DFT results

According to Boltzmann equation in r2SCAN+rVV10, with Li's mass set to 108, rhombohedral I8LiMn3 (space group R-3m, rhombohedral) (temperature: 300, mass of: Li, mass: 108.0) has a mean relative phonon linewidth at room temperature (BTE, r2SCAN, one element's mass changed) of 4.64 %, a share of κ_lat due to interband phonon tunnelling at room temperature (r2SCAN, Boltzmann equation, mass substitution on one element) of 16.20 %, a r2SCAN BTE 4ph share of heat-carrying phonon scattering at room temperature with mass substitution on one element of 13.0 % and a Λ_50 at room temperature (phonon BTE, r2SCAN, mass of one element changed) of 9.6 nm.